Calculated properties

TiTaAlC in No. 164 by PET-OMAD-S (machine-learned potential) -> total energy with respect to the P63mc structure 32.92 meV atom⁻¹